Computed values

r²SCAN gives Hf2Pt9Ga (P4/mmm, no. 123) a states at the Fermi level per eV per atom of its element (Hf 5d) of 0.070, a states at the Fermi level per eV per atom of its element (Pt 5d) of 0.40, a states at the Fermi level per eV per atom of its element (Ga 4s) of 0.009 and a states at the Fermi level per eV per atom of its element (Ga 4p) of 0.071.

r²SCAN+rVV10 gives Hg2SnS (P21/m) a states at the Fermi level per eV per atom of its element (Hg 5d) of 0.003, a states at the Fermi level per eV per atom of its element (Sn 5s) of 0.015, a states at the Fermi level per eV per atom of its element (Sn 5p) of 0.046 and a states at the Fermi level per eV per atom of its element (S 3p) of 0.037.

r²SCAN gives Mg5Al7O16 (P2/m, no. 10) a states at the Fermi level per eV per atom of its element (Al 3p) of 0.004 and a states at the Fermi level per eV per atom of its element (O 2p) of 0.38.

r²SCAN predicts that ScAgIn2 (P4/mmm, no. 123) has a states at the Fermi level per eV per atom of its element (Sc 3d) of 1.19, a states at the Fermi level per eV per atom of its element (Ag 4d) of 0.10, a states at the Fermi level per eV per atom of its element (In 5s) of 0.050 and a states at the Fermi level per eV per atom of its element (In 5p) of 0.36.